Task: estimate the RPBE result for bcc Fe.
Answer: unit-cell volume 23.65 Å³, number of atoms in the cell 2 and volume per atom 11.83 Å³

Task: estimate the DFT-PBE result for tetragonal CuGaTe2 (space group P4/mmm).
Answer: unit-cell volume 95.05 Å³, number of formula units Z 1 and volume per atom 23.76 Å³